Simulation summary

[r2SCAN] Sn3Ti5 (space group No. 193), temperature: 300 K (remark: metallic, and in good metals electrons carry most of the heat; the lattice part leaves out scattering by electrons, so may be too high): lattice thermal conductivity κ_L in the a direction = 4.5 W/m·K, lattice thermal conductivity along [010] = 4.5 W/m·K, κ_L along c = 8.7 W/m·K